DFT results

K2RbH3 (Immm, #71) by r²SCAN → calculated E_g 3.63 eV
Cs2CuNbSe4 (Fddd), on the r2SCAN+rVV10 structure by HISS → calculated E_g 2.84 eV
SnPu2Rb2Se6 (C2/m, #12) by HSE06 → calculated E_g 0.76 eV
CaNpF6 (Fm-3m) by HSE06 → calculated E_g 4.24 eV